formula  space group  method  atomic volume [A^3/atom]
tetragonal AgAu$_{2}$InSn$_{2}$  No. 115  r2SCAN  23.3